[HSE06] monoclinic HfSn2PtS8 (space group C2/m, #12): unit cell volume = 546.0 Å³, number of atoms in the cell = 24
[PBEsol] tetragonal YSc2InN4 (space group I-4m2, #119): cell volume (Z = 2) = 197.6 Å³
[PET-MAD-S 1.6 (machine-learned potential)] orthorhombic HfZr3O8 (space group Amm2, #38): unit-cell volume = 270.1 Å³, number of atoms in the cell = 24, volume per atom = 11.26 Å³
[PBEsol] cubic Zn3Bi2 (space group Pn-3m, #224): cell volume V = 267.3 Å³, number of atoms in the cell = 10
[PBE] orthorhombic TbIrGe (space group Pnma, #62): cell volume V (Z = 4) = 229.0 Å³, volume per atom = 19.08 Å³
[SevenNet-0 (machine-learned potential)] YHf2N3 (space group P-3m1): conventional cell volume (6 atoms) = 75.22 Å³
[PET-OMat-S (machine-learned potential)] rhombohedral MnFePt4Al2 (space group R-3m, #166): unit cell volume (hexagonal axes, Z = 3) = 352.8 Å³
[r2SCAN] monoclinic CoNiP6 (space group C2/m, #12): cell volume (Z = 4) = 464.0 Å³